First-principles data

tetragonal AgZnAsO$_{4}$ (I-4) was studied in r2SCAN, where its refractive indices for light polarised (across c) equals 1.878 and its refractive indices for light polarised (along c) equals 1.814.

Within r2SCAN, monoclinic BiGaTe (Cm) is found to have a refractive indices for light polarised (at θ = 48° from z and φ = 180° from x) of 2.962, a refractive indices for light polarised (at θ = 42° from z and φ = 0° from x) of 2.972 and a refractive indices for light polarised (along b) of 3.430.